First-principles data

We ran DFT (PBEsol) on CdGe2O5 [P-1] and found that its unit cell volume is 180.7 Å³, its number of formula units Z is 2 and its volume per atom is 11.29 Å³.
We ran rVV10 on uranyl fluoride (UO2F2) [R-3m] and found that its unit cell volume (hexagonal axes) is 233.6 Å³ and its number of atoms in the cell is 15.